compound & space group & case & theory & remark & result & experimental value \\
\hline
monoclinic HfO$_2$ & - & Mg$_\text{Hf}$-Sr$_\text{Hf}$ pair & HSE06 & the host may rearrange around Mg_Hf–Sr_Hf(0); the host may rearrange around Mg_Hf–Sr_Hf(-2) & transition level above valence band (0/-2) 1.20 eV; transition level below conduction band (0/-2) 4.49 eV & - \\
CdIn4As4Se & R3m & Li on Cd's site & r2SCAN+rVV10 with HSE06 band edges & - & transition level above valence band (0/-1) 0.04 eV; transition level below conduction band (0/-1) 0.39 eV & - \\
SnCdAg$_2$Se$_2$S$_2$ & Fmm2 & V$_\text{S}$ & HSE06 & further charges may be stable & transition level above valence band (+2/0) 0.20 eV; transition level below conduction band (+2/0) 0.70 eV & - \\
silver gold chloride AgAuCl$_4$ & C2/c & H$_\text{i}$ & DD-RSH-CAM & - & transition level above valence band (+1/0) 1.65 eV; transition level below conduction band (+1/0) 1.24 eV; transition level above valence band (0/-1) 2.66 eV; transition level below conduction band (0/-1) 0.23 eV & - \\
amorphous hafnium-silicon-nitrogen-oxygen (18.2 at.% Hf, 18.2 at.% Si, 18.2 at.% N and 45.5 at.% O) & - & La$_\text{Hf}$, average over sites & r2SCAN & the same calculation in HSE06 failed its lab check in oxides; a learned potential made the glass & transition level above valence band (0/-1) 0.39 eV & - \\
In$_2$Ag$_2$Te$_3$S & C2 & Sn$_\text{In}$ & HSE06 & - & transition level above valence band (+1/0) 0.97 eV; transition level below conduction band (+1/0) 0.09 eV & - \\
In6TeO12 & R-3 & O vacancy, site 18f at 0.02 0.22 0.4 & HSE06 & further charges may be stable & transition level above valence band (+2/0) 2.81 eV; transition level below conduction band (+2/0) 0.06 eV & - \\
CuAu-ordered AlGaAs$_2$ & P$\bar{4}$m2 & Si$_\text{Al}$ & HSE06 & - & transition level above valence band (+1/0) 1.83 eV; transition level below conduction band (+1/0) 0.02 eV & - \\
Zr$_2$N$_2$Se & P6$_3$/mmc & Nb$_\text{Zr}$ & HSE06 & - & transition level above valence band (+1/0) 1.14 eV; transition level below conduction band (+1/0) 0.01 eV & - \\
Zn$_4$CdTe$_4$S & Imm2 & F$_\text{Te}$, Wyckoff 4d, x = 0, y = 0.3, z = 0.3 & HSE06 & - & transition level above valence band (+1/-1) 1.45 eV; transition level below conduction band (+1/-1) 0.57 eV & - \\
barium aluminum oxide BaAl$_4$O$_7$ & Pmn2$_1$ & V$_\text{Ba}$ & r2SCAN with HSE06 band edges & - & transition level above valence band (-1/-2) 2.25 eV; transition level below conduction band (-1/-2) 3.81 eV & - \\
rhombohedral Bi$_2$Te$_3$ & R$\bar{3}$m & F$_\text{Te}$, at (0, 0, 0), Wyckoff 3a & r2SCAN+rVV10 with HSE06 band edges & - & transition level above valence band (+1/-1) 0.65 eV; transition level below conduction band (+1/-1) 0.20 eV & - \\
MgZnO2 & Pmc21 & O vacancy, site 2a at 0 0.16 0.62 & r2SCAN with HSE06 band edges & further charges may be stable & transition level above valence band (+2/0) 2.28 eV; transition level below conduction band (+2/0) 1.58 eV & - \\
Pb2(BO3)Br & P321 & O vacancy & r2SCAN with HSE06 band edges & further charges may be stable & transition level above valence band (+2/0) 2.25 eV; transition level below conduction band (+2/0) 2.03 eV & - \\
Mg3HgO4 & Cmmm & interstitial O & r2SCAN with HSE06 band edges & further charges may be stable & transition level above valence band (0/-1) 2.00 eV; transition level below conduction band (0/-1) 0.15 eV; transition level above valence band (-1/-2) 2.09 eV; transition level below conduction band (-1/-2) 0.06 eV & - \\
scandium niobium oxide Sc$_{11}$Nb$_3$O$_{24}$ & P1 & Sc$_\text{Nb}$, at (0.39, 0.68, 0.84), Wyckoff 1a & HSE06 & - & transition level above valence band (0/-2) 1.10 eV; transition level below conduction band (0/-2) 3.70 eV & - \\
magnesium zinc selenide MgZnSe$_2$ & P$\bar{4}$m2 & V$_\text{Mg}$ & r2SCAN+rVV10 with HSE06 band edges & further charges may be stable & transition level above valence band (+3/+2) 0.02 eV; transition level below conduction band (+3/+2) 2.92 eV; transition level above valence band (-1/-2) 1.52 eV; transition level below conduction band (-1/-2) 1.42 eV & - \\
hexagonal GaN & - & C$_\text{N}$ & r2SCAN with HSE06 band edges & - & transition level above valence band (0/-1) 0.97 eV; transition level below conduction band (0/-1) 2.23 eV & GaN (P63mc): defect level above the valence band 0.9 eV (for C, deep acceptor, N site), defect level below the conduction band 3.28 eV (for C, acceptor, C on N site related, n-type GaN, DLOS) \\
bismuth aluminum oxide Bi$_3$Al$_5$O$_{12}$ & Ia$\bar{3}$d & N$_\text{O}$ & HSE06 & - & transition level above valence band (+1/0) 0.40 eV; transition level below conduction band (+1/0) 3.96 eV; transition level above valence band (0/-1) 0.93 eV; transition level below conduction band (0/-1) 3.43 eV & - \\
β-Si$_3$N$_4$ & - & B$_\text{Si}$-Mg$_\text{Si}$ pair & HSE06 & the host may rearrange around B_Si–Mg_Si(+1) & transition level above valence band (+1/0) 0.19 eV; transition level below conduction band (+1/0) 5.59 eV & - \\
rubidium sodium holmium fluoride Rb$_2$NaHoF$_6$ & I4/m & Mg$_\text{Na}$ & DD-RSH-CAM & further charges may be stable; 4f levels left out & transition level above valence band (+1/-1) 12.03 eV; transition level below conduction band (+1/-1) 1.18 eV & - \\
scandium indium oxide Sc$_4$In$_2$O$_9$ & P$\bar{3}$c1 & V$_\text{Sc}$, Wyckoff position 4d (1/3, 2/3, 0.31) & HSE06 & further charges may be stable & transition level above valence band (-1/-3) 1.66 eV; transition level below conduction band (-1/-3) 3.76 eV & - \\
HgCu$_2$SiSe$_2$S$_2$ & Fmm2 & Al$_\text{Si}$ & HSE06 & - & transition level above valence band (0/-1) 0.04 eV; transition level below conduction band (0/-1) 1.28 eV & - \\
theta-Al2O3 & C2/m & F on O's site next to a vacancy of O & r2SCAN & at or just beyond a band edge in HSE06 & transition level above valence band (-1/-2) 6.05 eV & - \\
W2MoSe2S4 & P-6m2 & Nb on W's site & r2SCAN+rVV10 with HSE06 band edges & - & transition level above valence band (0/-1) 0.11 eV; transition level below conduction band (0/-1) 1.37 eV & - \\
ZnSrAsF & P4/nmm & H$_\text{i}$ & r2SCAN with HSE06 band edges & - & transition level above valence band (+1/-1) 1.02 eV; transition level below conduction band (+1/-1) 0.48 eV & - \\
strontium gallium oxide SrGa$_2$O$_4$ & P2$_1$ & H$_\text{i}$ & DD-RSH-CAM & - & transition level above valence band (+1/-1) 5.60 eV; transition level below conduction band (+1/-1) 1.19 eV & - \\
barium bismuth indium sulfide Ba$_2$BiInS$_5$ & Cmc2$_1$ & In$_\text{Bi}$ & r2SCAN+rVV10 with HSE06 band edges & further charges may be stable & transition level above valence band (0/-2) 2.24 eV; transition level below conduction band (0/-2) 0.04 eV & - \\
RbCs$_2$Ge$_2$Br$_7$ & C2/m & V$_\text{Rb}$ & DD-RSH-CAM & - & transition level above valence band (0/-1) 0.00 eV; transition level below conduction band (0/-1) 2.35 eV & - \\
Mg4Se3S & Pmn21 & N on S's site & HSE06 & - & transition level above valence band (0/-1) 0.74 eV; transition level below conduction band (0/-1) 3.12 eV & - \\
zinc indium tin phosphide ZnIn$_2$SnP$_4$ & I$\bar{4}$2m & In$_\text{Zn}$ & HSE06 & - & transition level above valence band (+1/0) 1.46 eV; transition level below conduction band (+1/0) 0.00 eV & - \\
amorphous lanthanum-silicon-oxygen (18.2 at.% La, 18.2 at.% Si and 63.6 at.% O) & - & Yb$_\text{La}$, average over sites & HSE06 & this method failed its lab check; a learned potential made the glass & transition level above valence band (0/-1) 4.21 eV; transition level below conduction band (0/-1) 1.63 eV & - \\